DFT results

Compound & Symmetry & System & Functional & Remark & Result & experiment \\
\hline
K4Ce3ThSe8 & R-3m & - & r2SCAN+rVV10 & - & N(EF) with SOC 0.59 per eV per atom & - \\
Y3Zr3Rh9Si2 & P-62m & - & r2SCAN & - & 400–700 nm absorption cross section per volume of a sphere in water in the small-particle limit 14 μm²/μm³; 700–1350 nm absorption cross section per volume of a sphere in water in the small-particle limit 4.9 μm²/μm³ & - \\
Lu2NiMnO6 & P21/c & at 300 K & r2SCAN+U & - & Λ_median of heat-carrying phonons 66 nm; median vg (heat carriers) 2.9 km/s; median relaxation time of heat-carrying phonons 19 ps & - \\
Pt3Sn2Sb & Cmcm & - & r2SCAN & - & stiffness coefficient c44 51.3 GPa; stiffness coefficient c55 51.6 GPa; stiffness coefficient c66 30.2 GPa & - \\
Mg2Pt4B & Cmmm & - & r2SCAN & - & calculated band-gap energy 0.00 eV & - \\
SmB6O8[B(OH)3](OH)5 & P-1 & - & r2SCAN+rVV10 & - & stiffness coefficient c24 0.3 GPa; stiffness coefficient c25 -0.9 GPa; stiffness coefficient c26 6.7 GPa; stiffness coefficient c34 8.8 GPa; stiffness coefficient c35 -11.8 GPa; stiffness coefficient c36 -5.8 GPa & - \\
ZrVF6 & Fm-3m & - & r2SCAN+U & - & stiffness coefficient c11 221 GPa; stiffness coefficient c12 12.3 GPa; stiffness coefficient c44 13.3 GPa & - \\
Ba6Rh2AsI3 & C2/m & - & r2SCAN+rVV10 shifted to the HSE06 gap & - & static refractive index n(0) 2.91; high-frequency relative permittivity 8.48; refractive index at 589 nm 3.27; birefringence in the long-wavelength limit 0.128; optical birefringence at 589 nm 0.472; direct-transition absorption onset at α = 1 × 10⁴ cm⁻¹ 1.47 eV & - \\
BaPt2Zn2 & I4/mmm & - & r2SCAN & - & frequency of the lowest Γ-point optical mode (negative values denote imaginary frequencies) 63.87 cm^-1 & - \\
ZrTiO4 & P2/c & F on O's site, site 4g at 0.24 0.08 0.59 & r2SCAN with HSE06 band edges & further charges may be stable & emission FWHM at 300 K for hole capture in charge state 0 0.62 eV & - \\
epsilon-niobium nitride & - & - & r2SCAN & - & reflectivity at 450 nm 69 %; reflectivity at 550 nm 73 %; reflectivity at 633 nm 75 %; reflectivity at 650 nm 76 % & - \\
AgIn2AsS2 & I-4m2 & at 2 GPa & SOGGA11 & - & cell volume per atom 26.8 A^3/atom & - \\
Sn3Ge3Se3STe2 & Cm & - & LDA & doubtful: it includes the strain energy of another functional's geometry & mixing enthalpy with respect to Cm Sn3Ge3Se4Te2 and Cm Sn3Ge3S4Te2 -2.544 meV atom⁻¹ & - \\
Ag3GeSe2S2 & C2 & - & r2SCAN & - & mean Ag on-site force constant 54 N/m; mean Ge on-site force constant 191 N/m; mean Se on-site force constant 111 N/m; mean S on-site force constant 123 N/m & - \\
Co2BeAl & Fm-3m & - & r2SCAN & - & ρ_calc 6.39 g cm⁻³; signed distance to the hull of all other phases (positive above) 42 meV atom⁻¹; energy of cohesion 4.53 eV/atom; density of states at the Fermi energy 0.33 per eV per atom & - \\
titanium dichloride (TiCl2) & Fmm2 & 2D form, 4 monolayers & rev-vdW-DF2 & - & conduction band minimum below the vacuum level 3.64 eV & - \\
SrTiPt & P4/nmm & - & r2SCAN & - & worst-axis ρ0λ 96.1 ×10⁻¹⁶ Ω m² & - \\
CaPbGe2O6 & Fm-3m & - & MN15-L & - & calculated minimum direct energy gap 1.631 eV & - \\
Mg2Al2Se4S & P-3m1 & - & r2SCAN+rVV10 shifted to the HSE06 gap & - & calculated absorption onset energy minus bandgap 1.01 eV; direct-transition absorption onset at α = 10 × 10⁴ cm⁻¹ 4.36 eV; direct absorption coefficient at 589 nm 0.00 per μm; theoretical maximum power conversion efficiency of a 0.5 μm thick solar cell from direct absorption 4.6 % & - \\
ZnAlSbTe & R3m & Li on Zn's site, in the growth that favours it most & r2SCAN+rVV10 with HSE06 band edges & - & formation energy for EF in the middle of the band gap 0.10 eV & - \\
SrSe & P63/mmc & - & r2SCAN+rVV10 & - & E_above_hull 96 meV atom⁻¹; energy of cohesion 4.62 eV/atom; ρ_calc 4.49 g cm⁻³ & SrSe (Fm-3m): cohesive energy 776 kJ/mol, or 4.02 eV per atom (heats of formation), density 4.544 g/cm³ \\
double perovskite strontium aluminum niobate & - & (110) plane strained biaxially by +1%, remaining dimensions unchanged & LDA & - & strain energy 2.963 meV atom⁻¹; mean in-plane normal stress in the tension-positive convention 4.458 GPa & - \\
iron antimonate (FeSbO4) & I-4m2 & - & r2SCAN+U & - & electron mass m* in the basal (ab) plane 0.52 m₀; electron mass parallel to the c-axis 0.73 m₀ & - \\
Sr4Pd3Ge & Pmm2 & - & r2SCAN & - & shear modulus 14.9 GPa; Young's modulus 39.5 GPa; Poisson ratio 0.33; ρ_calc 5.43 g cm⁻³; bulk modulus (K) 37.9 GPa; A^U 0.64 & - \\
Zn2Si2SbAs3 & C2 & - & r2SCAN & signs depend on the cell's orientation & piezoelectric strain coefficient d14 2.3 pC/N; piezoelectric strain coefficient d16 -1.7 pC/N; piezoelectric strain coefficient d21 -0.3 pC/N; piezoelectric strain coefficient d22 -0.2 pC/N; piezoelectric strain coefficient d23 0.5 pC/N; piezoelectric strain coefficient d25 1.1 pC/N & - \\
BaSrPd2In4 & Amm2 & - & r2SCAN & - & calculated band-gap energy 0.00 eV & - \\
CaMgO2 & Pmmn & +0.8% biaxial strain in the (001) plane & HSE06 & - & calculated minimum direct energy gap 5.838 eV & - \\
CaCu2Al2(100) slab & P4/nmm & film thickness 8.3 Å & r2SCAN & - & workfunction 3.91 eV & - \\
Ti3V5Al & Imm2 & - & PBEsol & - & bulk elastic modulus 151 GPa & - \\
Na2FeF5 & C2/c & - & r2SCAN+U & - & mean Na on-site force constant 62 N/m; mean Fe on-site force constant 346 N/m; mean F on-site force constant 111 N/m & - \\
pseudobrookite cobalt dititanate & - & - & r2SCAN+U & - & cell volume per atom 11.5 A^3/atom & - \\
HfTa4Nb & P-3m1 & - & r2SCAN & - & unscreened free-electron (Drude) plasma energy 6.38 eV; minimum unscreened plasma energy over polarizations 6.26 eV; energy of the lowest plasmon mode 20.46 eV; quasi-static Q_LSPR (−ε1/ε2) at 633 nm 1.2; solar-weighted absorptance of an optically thick sample 30 %; light transmittance τv of a 10 nm layer 51 % & - \\